W3Mo (Immm); r²SCAN; ħω_max: 33 meV